Within r2SCAN, CaLaPd10 in Pmmm is found to have a formation energy relative to the convex hull of 3 meV/atom, a cohesive energy per atom of 4.40 eV per atom, a density of states at the Fermi energy of 0.97 per eV per atom, a γ_bare of 27.5 mJ/(mol K²) and a mass per unit volume of 9.47 g/cm3.

TiPt2Se6 in P-3m1 (at 8 GPa) was studied in PBEsol+DMFT, where its Sommerfeld coefficient γ equals 7.407 mJ/(mol K²).

Sc4PdInGa2 in R-3m was studied in r2SCAN, where its formation energy relative to the convex hull equals 68 meV/atom, its cohesive energy per atom equals 4.19 eV per atom, its density of states at the Fermi energy equals 0.48 per eV per atom, its γ_bare equals 9.04 mJ/(mol K²) and its mass per unit volume equals 5.76 g/cm3.

Within r2SCAN, Nb5Co in Cmmm is found to have a formation energy relative to the convex hull of 49 meV/atom, a cohesive energy per atom of 6.15 eV per atom, a density of states at the Fermi energy of 0.89 per eV per atom, a γ_bare of 12.66 mJ/(mol K²) and a mass per unit volume of 8.60 g/cm3.